Simulation summary

| Formula | Space group | System | Theory | Result |
|---|---|---|---|---|
| MoO₂F | I4/m, tetragonal | - | r²SCAN+U | bulk modulus 55 GPa |
| MnFeCo6 | Amm2 | (011) surface, ending in 2 Co over 2 Co and FeCo | r²SCAN | work function 4.36 eV |
| hexagonal BaAgP(0001)/cubic GaAs(111)B | - | - | r²SCAN+rVV10 | work of separation 1.41 J/m²; shortest distance across 2.28 Å; interface dipole -3.06 eV |
| Ni₄Ta₂O₉ | P3̄c1, trigonal | absolute temperature 600 K | r²SCAN+U | lattice thermal conductivity within one 100 nm grain (a) 3.0 W/(m K); lattice thermal conductivity within one 100 nm grain (b) 3.0 W/(m K); lattice thermal conductivity within one 100 nm grain (c) 2.5 W/(m K) |